Simulation summary

W3NbS5Se3 in P3m1; r²SCAN+D3(BJ); unit cell volume 230.3 Å³; number of atoms in the cell 12; volume per atom 19.19 Å³